Calculated properties

- Hf2Ti3Bi (space group Fmmm): DFT (r2SCAN) cell volume (Z = 8) 973.0 Å³
- GdGa2AlO6 (space group Cm): MACE-MPA-0 (machine-learned potential) unit cell volume (20 atoms) 245.6 Å³
- Nb3MoCu2Al6 (space group P3m1): DFT (r2SCAN) volume of the unit cell (12 atoms) 177.2 Å³
- Mg2Hg4SSe5 (space group P3m1): DFT (PBEsol) unit cell volume 329.7 Å³, number of formula units Z 1
- NaCa2AlS4 (space group I-42m): DFT (PBEsol) cell volume (16 atoms) 398.6 Å³
- InScZnO4 (space group R3m): MACE-MPA-0 (machine-learned potential) volume of the conventional unit cell (hexagonal axes) 275.0 Å³, number of formula units Z 3
- Ni2CuAl5 (space group R3m): r2SCAN+rVV10 conventional cell volume (hexagonal axes) 324.1 Å³, number of formula units Z 3, volume per atom 13.51 Å³
- RuNi3CuAl5 (space group P4mm): DFT (r2SCAN) unit cell volume 123.2 Å³, number of formula units Z 1
- HfGa2 (space group P6/mmm): r2SCAN+SOC volume of the unit cell 51.61 Å³, number of formula units Z 1
- InTa3B8 (space group P6/mmm): PET-OMat-S (machine-learned potential) cell volume V (Z = 1) 125.4 Å³
- YFe3 (space group R-3m): DFT (PBE) conventional cell volume (hexagonal axes, Z = 9) 544.8 Å³
- Ba9Ca17PdO27 (space group P3m1): r2SCAN0 unit-cell volume 850.0 Å³, number of atoms in the cell 54
- Cr2AlB2 MAB phase: PET-OMat-S (machine-learned potential) unit-cell volume 94.27 Å³, number of atoms in the cell 10, volume per atom 9.427 Å³
- YRe2GeC (space group Cmcm): PET-MAD-S 1.6 (machine-learned potential) unit cell volume 318.2 Å³, number of atoms in the cell 20
- Ti3IrO (space group Cmcm): DFT (r2SCAN) cell volume (20 atoms) 268.4 Å³
- Ni3S4 (space group Fd-3m): revTPSS conventional cell volume 823.2 Å³, number of atoms in the cell 56
- CoHBO3 (space group Cc): DFT (r2SCAN) unit cell volume 209.0 Å³, number of atoms in the cell 24
- VRuB4 (space group Pmmn): DFT (r2SCAN) unit cell volume (Z = 2) 104.6 Å³, volume per atom 8.720 Å³
- CsCl-type AgLi (space group Pm-3m): PET-MAD-S 1.6 (machine-learned potential) volume of the conventional unit cell (Z = 1) 31.21 Å³
- Zn2SnAs2Se (space group I-4m2): DFT (r2SCAN) unit cell volume (Z = 2) 293.4 Å³
- Mg3ZnO4 (space group Cmmm): DFT (PBE) volume of the conventional unit cell 155.8 Å³, number of formula units Z 2
- Hf2V5Ni3 (space group Pmma): DFT (r2SCAN) unit cell volume (Z = 2) 281.8 Å³
- zinc tin antimonide (space group I-42d): PET-OMAD-S (machine-learned potential) unit-cell volume 495.1 Å³, number of formula units Z 4
- TiVSi4 (space group F222): DFT-LDA cell volume (24 atoms) 308.0 Å³
- KSnAs3O6 (space group R3): DFT (r2SCAN) unit cell volume (hexagonal axes) 781.1 Å³, number of formula units Z 3
- C10H11NO2 (space group P-1): r2SCAN+rVV10 volume of the unit cell (48 atoms) 409.4 Å³
- K2GeI4 (space group Fmmm): DFT (r2SCAN) cell volume V (Z = 4) 1218 Å³
- Ba3NP (space group P63/mmc): r2SCAN+SOC unit cell volume (Z = 2) 295.6 Å³
- LaIrSi3 (space group I4mm): DFT (r2SCAN) cell volume V 181.5 Å³, number of formula units Z 2
- PdOF3 (space group C2/m): rVV10 cell volume V 269.7 Å³, number of atoms in the cell 20
- BiCoTe (space group P2_13): r2SCAN+rVV10 cell volume 256.0 Å³, number of atoms in the cell 12, volume per atom 21.33 Å³
- Cu6Pd2BiSb (space group P-6m2): DFT (r2SCAN) conventional cell volume 163.3 Å³, number of formula units Z 1